crystal & space group & case & functional & migration barrier E_m for 3D percolation [eV] \\
\hline
Sr2Cu3O5 & Cmmm & Sr vacancy hopping, ion charge: 2, path: the easiest that leads in all three directions & r2SCAN on a learned potential's paths & 4.01 \\